[r2SCAN] LuNiPb intermetallic (P-62m, hexagonal): C11 = 164 GPa, C12 = 60.1 GPa, C13 = 79.8 GPa, C33 = 117 GPa, C44 = 69.3 GPa
[r2SCAN+U] silver nickel fluoride (AgNiF5) (C2/c, monoclinic): average spin moment ms per Ni site including the moments it induces = 2 μ_B
[PBEsol + spin-orbit coupling] TiGeSb (P4/nmm): TCR at room temperature = 0.38 % per K, 77 K resistivity = 2.8 uOhm cm, ρ_wire (8 nm, 300 K, best of three axes) = 36 uOhm cm, electronic mean free path λ at room temperature weighted by contribution to the current = 8.4 nm, Drude lifetime τD at room temperature = 14 fs, κe (Wiedemann–Franz, 300 K) = 33 W m⁻¹ K⁻¹
[r2SCAN] K2MgO6Se2 (R-3m, rhombohedral): CBM effective mass = 2.60 m_0
[r2SCAN] barium platinum tin germanide (BaPtSn2Ge) (I4mm, tetragonal): per-atom electron population of the occupied Ba(5p) states = 6.0, mean energy of the filled barium 5p states measured from the Fermi level = -13.75 eV, per-atom electron population of the occupied Pt(5d) states = 9.1, mean energy of the filled platinum 5d states measured from the Fermi level = -3.70 eV, per-atom electron population of the occupied Sn(5s) states = 1.6, mean energy of the filled tin 5s states measured from the Fermi level = -7.21 eV
[r2SCAN+rVV10] LaCoSn2Bi intermetallic (P4/mmm, tetragonal): ρλ along the worst axis = 17.5 ×10⁻¹⁶ Ω m²
[r2SCAN] Zr2IrPt intermetallic (Pmc2_1, orthorhombic): avg. Im ε_inter for λ from 800 to 2500 nm = 33
[r2SCAN] Na2MgThS4 (P2/m): effective mass of holes in a direction inclined at 17° to [101] = 0.77 m_0, effective mass of holes in a direction inclined at 14° to [10−1] = 2.1 m_0, hole mass along the b-axis = 7.1 m_0
[r2SCAN+rVV10] potassium silver yttrium bromide (K2AgYBr6) (P2_1/c, monoclinic): electron effective mass for density of states calculations = 1.4 m_0, Nc at room temperature = 4e+19 per cm³, energy of the next conduction band above the lowest one = 0.00 eV, mh* = 2.4 m_0, hole density-of-states effective mass = 6.0 m_0, Nv at room temperature = 3.7e+20 per cm³
[r2SCAN] strontium rhodium hafnium oxide (Sr2RhHfO6) (Fm-3m, cubic): C_abs/V of a small sphere in water (400–700 nm) = 2.6 μm²/μm³, C_abs/V of a small sphere in water (700–1350 nm) = 1.3 μm²/μm³
[r2SCAN+rVV10 and r2SCAN] α-BrNTi: Frohlich coupling strength for holes = 1.08, binding energy of the hole polaron = 66 meV, m* (hole polaron) = 0.57 m_0
[r2SCAN] Ti3NbGa2 (P-3m1): calculated band gap = 0.00 eV
[PBEsol] mercury zinc sulfide (Hg2Zn3S5) (R3m, rhombohedral): volume = 21.5 Å³ per atom
[r2SCAN] Y4Mg3 (I4/mmm): unscreened Drude ħω_p = 2.72 eV, smallest principal value of unscreened ħω_p = 2.02 eV, lowest plasmon frequency = 11.50 eV, LSPR quality factor −ε′/ε″ (λ = 633 nm) = 0.09, solar absorptance αs (opaque) = 40 %, light transmittance τv of a 10 nm layer = 24 %
[r2SCAN+U] manganese zirconium tin oxide (Mn2ZrSnO6) (R3, rhombohedral): in-plane (ab) hole effective mass = 11 m_0, hole effective mass along the c axis = 4.1 m_0
[HSE06] vanadium oxide (VO) (P4/nmm, tetragonal), +2.25% [100]/[001] shear strain: wavenumber of the lowest-lying optical phonon at the Brillouin zone centre (negative if imaginary) = 101.0 1/cm
[HSE06] yttrium indium nitride (YInN2) (R-3m, rhombohedral): calculated band gap = 2.69 eV
[MS-B86bl] CdHgTe2 (P3m1), Bi substituting for Te (site 4 of 6), 1 in 24 (remark: doubtful: it includes the strain energy of another functional's geometry): substitutional energy = 1.09 eV
[HSE06] MnAl intermetallic (P4/mmm, tetragonal) (remark: doubtful): volume = 14.9 Å³ per atom
[r2SCAN+rVV10 with HSE06 band edges] lithium thallium sulfide (LiTlS) (P4/nmm, tetragonal), Tl_S defect, under the most favorable growth conditions for the defect (remark: further charges may be stable): defect formation energy at the valence band maximum (q = +3) = -0.99 eV, defect formation energy at the valence band maximum (q = +2) = -0.06 eV, defect formation energy at the valence band maximum (q = +1) = 1.08 eV, defect formation energy at the valence band maximum (q = 0) = 2.58 eV, defect formation energy at the valence band maximum (q = -1) = 4.08 eV, defect formation energy at the valence band maximum (q = -2) = 5.78 eV
[r2SCAN] barium nickel platinum antimonide (Ba2NiPt3Sb4) (P-4m2, tetragonal): modulus of the nickel nuclear quadrupole coupling e²Qq/h = 3.02 MHz, highest nuclear quadrupole resonance frequency of nickel = 1.51 MHz
[r2SCAN] Cu3GdO8Pb2Sr2 (P4/mmm, tetragonal): magnetic moment per atom = 0.00 μB per atom
[optB86b-vdW] Cs3Au intermetallic (Cmcm, orthorhombic): calculated electronic band gap of an unsupported layer = 0.00 eV
[r2SCAN+rVV10] C8H15ClN4O3 (P-1): CBM effective mass = 7.20 m_0